When FeZr5 (C2/m, No. 12) is calculated with EAM (force field), the volume of the unit cell is 246.0 Å³ and the number of atoms in the cell is 12.
We ran DFT (r2SCAN) on RhNi3Si4 (P2_1/m, No. 11) and found that its volume of the unit cell is 199.0 Å³ and its number of formula units Z is 2.
We ran DFT (r2SCAN) on Mn3O4 (Cmmm, No. 65) and found that its volume of the unit cell is 154.8 Å³ and its number of formula units Z is 2.
We ran DFT (r2SCAN) on Hf4Al4La5Sr3O24 (R3, No. 146) and found that its volume of the unit cell (hexagonal axes, 120 atoms) is 1474 Å³.
When MnCr6V2 (C2/m, No. 12) is calculated with DFT (r2SCAN), the volume of the unit cell (18 atoms) is 234.2 Å³ and the volume per atom is 13.01 Å³.
We ran DFT (r2SCAN) on Ca6Si2NF (Fm-3m, No. 225) and found that its volume of the unit cell is 864.0 Å³, its number of formula units Z is 4 and its volume per atom is 21.60 Å³.
When V2BiAgO7 (C2, No. 5) is calculated with PET-OMAD-S (machine-learned potential), the volume of the unit cell is 325.6 Å³, the number of atoms in the cell is 22 and the volume per atom is 14.80 Å³.
When TaHfC2 (R-3m, No. 166) is calculated with DFT (PBE), the volume of the unit cell (hexagonal axes) is 284.3 Å³ and the number of atoms in the cell is 24.
When GeVO5P (P-1, No. 2) is calculated with r2SCAN+U, the volume of the unit cell is 199.5 Å³, the number of formula units Z is 2 and the volume per atom is 12.47 Å³.
We ran DFT (PBEsol) on Ba2AlTaO6 (Fm-3m) and found that its volume of the unit cell is 500.3 Å³ and its number of atoms in the cell is 40.
We ran r2SCAN+rVV10 on BiLuCl6 (R-3, No. 148) and found that its volume of the unit cell (hexagonal axes, Z = 3) is 651.4 Å³.
We ran DFT (r2SCAN) on Al3Ga3As4Sb2 (P3m1, No. 156) and found that its volume of the unit cell (12 atoms) is 300.0 Å³ and its volume per atom is 25.00 Å³.
When Ga3InP2Sb2 (Fmm2, No. 42) is calculated with DFT (PBEsol), the volume of the unit cell is 813.0 Å³ and the number of formula units Z is 4.
When delta-TaN (Fm-3m, No. 225) is calculated with DFT (PBEsol), the volume of the unit cell (Z = 4) is 83.96 Å³.
When Ga2Co2ZnMn3N2 (Fmmm, No. 69) is calculated with DFT (PBE) (remark: doubtful), the volume of the unit cell (40 atoms) is 456.6 Å³.
When 1T-SnSe2 (P-3m1, No. 164) is calculated with PBE+D3, the volume of the unit cell is 79.64 Å³, the number of atoms in the cell is 3 and the volume per atom is 26.55 Å³.
When Cu3Au (I4/mmm, No. 139) is calculated with BEEF-vdW, the volume of the unit cell is 111.6 Å³, the number of formula units Z is 2 and the volume per atom is 13.95 Å³.
When SnAg2Au2Ba2Ge3 (C2, No. 5) is calculated with DFT (r2SCAN), the volume of the unit cell is 476.3 Å³, the number of formula units Z is 2 and the volume per atom is 23.82 Å³.
We ran DFT (r2SCAN) on CuTi5 (Cmmm, No. 65) and found that its volume of the unit cell (Z = 2) is 195.8 Å³.
When Au2Cd3 (P-3m1) is calculated with DFT (r2SCAN), the volume of the unit cell is 106.1 Å³ and the number of atoms in the cell is 5.
When YSc2Ag6 (C2/m) is calculated with DFT (r2SCAN), the volume of the unit cell (18 atoms) is 353.7 Å³.
We ran DFT (PBEsol) on Y2InCu3O6 (C2/m) and found that its volume of the unit cell (24 atoms) is 351.4 Å³ and its volume per atom is 14.64 Å³.
We ran hybrid DFT (HSE06) on CoTaSc2 (Imm2, No. 44) and found that its volume of the unit cell (Z = 2) is 145.2 Å³.
When ZnHg3Se4 (Amm2) is calculated with PET-OMAD-S (machine-learned potential), the volume of the unit cell is 456.3 Å³ and the number of atoms in the cell is 16.
We ran DFT (r2SCAN) on In2Cu3Pd (P-3m1, No. 164) and found that its volume of the unit cell is 91.02 Å³ and its number of formula units Z is 1.
When Ni3Cu3Fe (I4mm, No. 107) is calculated with DFT (r2SCAN), the volume of the unit cell (14 atoms) is 155.2 Å³.
When KCd4Sb3 (P4/mmm) is calculated with DFT (r2SCAN), the volume of the unit cell is 249.5 Å³ and the number of atoms in the cell is 8.
We ran EAM (force field) on Al6Cu5Ni (Cmmm, No. 65) (remark: doubtful: it relaxed to a cell whose proportions differ from the given one's by over 8%) and found that its volume of the unit cell is 351.0 Å³, its number of atoms in the cell is 24 and its volume per atom is 14.63 Å³.
We ran HSE12s+SOC on PdAg3N (Pm-3m) and found that its volume of the unit cell (5 atoms) is 76.96 Å³.
We ran TM on In4NP2As (P3m1, No. 156) and found that its volume of the unit cell (8 atoms) is 187.0 Å³ and its volume per atom is 23.38 Å³.
When Hf4Os5Ga (R-3m) is calculated with DFT (PBE), the volume of the unit cell (hexagonal axes) is 501.9 Å³ and the number of atoms in the cell is 30.
We ran HISS on Pt2ScLa (Amm2, No. 38) and found that its volume of the unit cell (8 atoms) is 176.2 Å³.